r²SCAN+rVV10 run on rubidium trichlorostannate (RbSnCl3) [Pnma] finished: unit cell volume (Z = 4) = 627.8 Å³, volume per atom = 31.39 Å³
GFN1-xTB (tight binding) run on InB4As5 [R3m] finished: unit cell volume (hexagonal axes, Z = 3) = 446.9 Å³
DFT (PBEsol) run on W2SiP [P4mm] finished: unit cell volume (Z = 1) = 54.98 Å³, volume per atom = 13.74 Å³
DFT (PBEsol) run on dicobalt germanide (Co2Ge) [P4/nmm] finished: unit cell volume (6 atoms) = 71.03 Å³, volume per atom = 11.84 Å³
rVV10 run on C6Br6 [P2_1/c] finished: unit cell volume = 494.1 Å³, number of atoms in the cell = 24, volume per atom = 20.59 Å³
MS2 run on bcc elemental sodium finished: unit cell volume (2 atoms) = 76.75 Å³
r2SCAN meta-GGA run on Sr5Ge2Si [I4/mcm] finished: unit cell volume = 1047 Å³, number of formula units Z = 4
PET-OMat-S (machine-learned potential) run on intermetallic MgPtAl [P6_3/mmc] finished: unit cell volume = 98.11 Å³, number of formula units Z = 2
DFT (PBEsol) run on Al2In2NAs3 [P3m1] finished: unit cell volume (8 atoms) = 176.7 Å³
PET-MAD-S 1.6 (machine-learned potential) run on barium strontium magnesium arsenide (BaSrMg4As4) [P-3m1] finished: unit cell volume = 260.5 Å³, number of formula units Z = 1
DFT-LDA run on SiSSe [P3m1] finished: unit cell volume (Z = 1) = 57.04 Å³
r²SCAN+U run on CrAlGeO6 [P4_2nm] finished: unit cell volume (Z = 2) = 164.9 Å³
SevenNet-0 (machine-learned potential) run on intermetallic CeIr2Sn2 [P4/nmm] finished: unit cell volume = 218.0 Å³, number of formula units Z = 2
DFT (PBEsol) run on tantalum molybdenum chromium nitride (TaMo2CrN4) [P-6m2] finished: unit cell volume = 76.52 Å³, number of atoms in the cell = 8
DFT (PBEsol) run on Co3Au3In2 [Pm] finished: unit cell volume (8 atoms) = 122.3 Å³
vdW-DF2 run on Cd4P2I3 [Pbca] finished: unit cell volume (72 atoms) = 2369 Å³
r2SCAN meta-GGA run on CGe2Pb3Si2 [Cm] finished: unit cell volume (16 atoms) = 394.7 Å³
DFT-LDA run on lead germanide (PbGe9) [R3m] finished: unit cell volume (hexagonal axes) = 716.2 Å³, number of formula units Z = 3
r²SCAN+SOC run on NbSiBi [P4/nmm] finished: unit cell volume (6 atoms) = 117.8 Å³
WC run on Ba3Cd2Sb4 [C2/m] finished: unit cell volume = 609.5 Å³, number of formula units Z = 2
MEAM (force field) run on intermetallic VPt3 [P6_3/mmc] finished: unit cell volume = 115.6 Å³, number of atoms in the cell = 8
r2SCAN meta-GGA run on zinc aluminum zirconium nitride (ZnAl3ZrN5) [P2_1] finished: unit cell volume (Z = 2) = 231.8 Å³, volume per atom = 11.59 Å³
r2SCAN meta-GGA run on intermetallic Zr2TcAl3 [P6_3/mmc] finished: unit cell volume = 208.6 Å³, number of formula units Z = 2
rVV10 run on CoC4N2H8O4 [C2/m] finished: unit cell volume = 329.6 Å³, number of atoms in the cell = 38